At the r2SCAN+rVV10 level, CuMnGaO4 (Imma) shows a unit cell volume (Z = 4) of 282.5 Å³.
According to r²SCAN, TiRh4 (I4/mmm) has a unit cell volume (10 atoms) of 141.2 Å³.